Calculated properties

[DFT-PBEsol] orthorhombic MoIrCo5Al in #38: density of states N(E) averaged over approximately EF ± 0.2 eV = 1.187 states/eV per atom